When tetragonal Mn6Ga2N (P4/mmm, no. 123) is calculated with r2SCAN meta-GGA, the mean atomic volume is 13.6 Å^3/atom.
When tetragonal Y2VIr4Si3 (P-4m2, no. 115) is calculated with r2SCAN meta-GGA, the free-carrier plasma frequency is 2.77 eV, the rms electron group velocity at EF is 3.01 ×10⁵ m/s, the product of resistivity and mean free path is 21.1 ×10⁻¹⁶ Ω m², the minimum plasma frequency is 2.12 eV, the maximum plasma frequency is 3.04 eV and the resistivity–mean free path product along the best axis is 18.0 ×10⁻¹⁶ Ω m².
When hexagonal InGaO3 is calculated with r2SCAN meta-GGA, the hull distance is 0.0 meV/atom, the energy of cohesion is 4.72 eV/atom and the ρ is 6.71 g/cm^3.
When tetragonal Ag8Zn (I4/mmm, no. 139) is calculated with r2SCAN meta-GGA, the absorption cross section per particle volume (C_abs/V) for a small sphere immersed in water, 400 to 700 nm is 51 μm²/μm³ and the absorption cross section per particle volume (C_abs/V) for a small sphere immersed in water, 700 to 1350 nm is 0.53 μm²/μm³.